{"compound": "Sc5Sn3 on ZnO(0001)", "method": "r²SCAN", "interface energy [J/m^2]": -4.44}
{"compound": "Ru₂Si/CdS(101̄0) interface", "method": "r²SCAN", "interface energy [J/m^2]": 1.28}